DFT results

With r²SCAN, we obtain for orthorhombic Ga5In (space group Immm, no. 71) a plasma frequency of 7.31 eV, a rms Fermi velocity of 11.3 ×10⁵ m/s, a resistivity times mean free path of 11.1 ×10⁻¹⁶ Ω m², a lowest plasma frequency of 6.46 eV, a highest plasma frequency of 7.77 eV and a resistivity times mean free path along best axis of 10.0 ×10⁻¹⁶ Ω m².
With r2SCAN+U, we obtain for monoclinic PuPtCd2O6 (space group C2/m, no. 12) a plasma frequency of 1.24 eV, a rms Fermi velocity of 2.04 ×10⁵ m/s, a resistivity times mean free path of 69.1 ×10⁻¹⁶ Ω m², a lowest plasma frequency of 0.33 eV, a highest plasma frequency of 1.55 eV and a resistivity times mean free path along best axis of 41.1 ×10⁻¹⁶ Ω m².
With r²SCAN, we obtain for tetragonal Ru3Ti5 (space group P4/mmm, no. 123) a plasma frequency of 3.88 eV, a rms Fermi velocity of 3.67 ×10⁵ m/s, a resistivity times mean free path of 12.9 ×10⁻¹⁶ Ω m², a lowest plasma frequency of 2.00 eV, a highest plasma frequency of 4.54 eV and a resistivity times mean free path along best axis of 9.43 ×10⁻¹⁶ Ω m².
With r²SCAN, we obtain for tetragonal Ni6MoMg (space group P4/mmm, no. 123) a plasma frequency of 2.08 eV, a rms Fermi velocity of 2.92 ×10⁵ m/s, a resistivity times mean free path of 40.2 ×10⁻¹⁶ Ω m², a lowest plasma frequency of 1.98 eV, a highest plasma frequency of 2.12 eV and a resistivity times mean free path along best axis of 37.7 ×10⁻¹⁶ Ω m².